Simulation summary

HgZn₅Se₃S₃ (space group Pmm2) was studied in r²SCAN, where its volume of the unit cell (12 atoms) equals 264.2 Å³. Within HSE, Cd2GeS4 (space group I-42m) is found to have a unit-cell volume of 360.7 Å³ and a number of formula units Z of 2. Within r2SCAN+D4, UB₂O₆ (space group C2/c) is found to have a cell volume V of 455.3 Å³ and a number of formula units Z of 4. LiSrBr₃ (space group C2/c) was studied in r2SCAN+rVV10, where its cell volume (40 atoms) equals 1196 Å³. Within LDA, Ag₂ZnSnSe₃Te (space group Cm) is found to have a volume of the unit cell (16 atoms) of 427.8 Å³. TiBN₂ (space group P2₁) was studied in r²SCAN, where its unit-cell volume (Z = 20) equals 798.4 Å³. Within r²SCAN, MgAu₂O₄ (space group I4₁/amd) is found to have a volume of the conventional unit cell of 404.9 Å³ and a number of atoms in the cell of 28. Y₄CSeS₂ (space group P2/m) was studied in MS-PBEl, where its volume of the conventional unit cell (8 atoms) equals 168.6 Å³. SrMgAl₂ (space group R3m) was studied in GGA-PBEsol, where its conventional cell volume (hexagonal axes) equals 318.8 Å³ and its number of atoms in the cell equals 12. Within PET-OMAD-S+D3(BJ) (machine-learned potential), MgSbSe₃ (space group R-3) is found to have a cell volume (hexagonal axes, 30 atoms) of 720.9 Å³ and a volume per atom of 24.03 Å³. CdCl2-type NiCl₂ (space group R-3m) was studied in PBE0, where its cell volume V (hexagonal axes) equals 209.8 Å³ and its number of atoms in the cell equals 9. PdCo2Si4 (space group R-3m) was studied in GFN1-xTB (tight binding), where its cell volume (hexagonal axes) equals 300.0 Å³, its number of atoms in the cell equals 21 and its volume per atom equals 14.28 Å³.